First-principles data

[GGA-PBE] Mg3W2B10 (#12): conventional cell volume = 269.1 Å³, number of formula units Z = 2
[r²SCAN+D3(BJ)] VMoNbS6 (Cm): conventional cell volume = 323.1 Å³, number of atoms in the cell = 18
[HSE12] EuPo (#225): conventional cell volume = 313.8 Å³, number of formula units Z = 4, volume per atom = 39.22 Å³
[GGA-PBEsol] Sc5AgSe8 (#216): conventional cell volume = 1374 Å³, number of atoms in the cell = 56
[r2SCAN meta-GGA] ordered Mg0.25Zn0.75O (#156): conventional cell volume (8 atoms) = 94.48 Å³
[PET-OMAD-S (machine-learned potential)] YGa2 (P6/mmm): conventional cell volume = 60.53 Å³, number of atoms in the cell = 3
[GGA-PBEsol] ilmenite ZnSnO3: conventional cell volume (hexagonal axes) = 342.2 Å³, number of formula units Z = 6, volume per atom = 11.41 Å³
[WC] NaNSiO (#160): conventional cell volume (hexagonal axes) = 195.4 Å³, number of atoms in the cell = 12, volume per atom = 16.29 Å³
[GGA-PBE] CsNaLu3F11 (#187): conventional cell volume = 269.3 Å³, number of atoms in the cell = 16
[GGA-PBEsol] CoPdAs (#62): conventional cell volume (Z = 4) = 158.3 Å³
[GGA-PBE] YLuV2O8 (I-4): conventional cell volume = 282.6 Å³, number of formula units Z = 2
[r²SCAN+rVV10] K2U2TiTe6 (C2/m): conventional cell volume = 795.7 Å³, number of formula units Z = 2
[rev-vdW-DF2] SiS2 (#140): conventional cell volume = 313.5 Å³, number of formula units Z = 4
[r2SCAN meta-GGA] Y2IrSb (Amm2): conventional cell volume = 194.2 Å³, number of formula units Z = 2
[PBEsol+D3(BJ)] AgNO3 (#167): conventional cell volume (hexagonal axes, Z = 6) = 373.5 Å³
[r²SCAN+rVV10] Fr2Cu2TiTe4 (#21): conventional cell volume = 590.6 Å³, number of formula units Z = 2